Simulation summary

- monoclinic KV(CO3)(PO4) (No. 4): r²SCAN+U unit cell volume (22 atoms) 288.9 Å³
- rhombohedral MnVO3F3 (No. 146): r²SCAN+U unit cell volume (hexagonal axes, 24 atoms) 264.0 Å³, volume per atom 11.00 Å³
- matlockite-type lanthanum oxychloride: AM05 unit cell volume (6 atoms) 114.8 Å³
- tetragonal Ir5Pt (No. 123): MS-B86bl unit cell volume (6 atoms) 84.72 Å³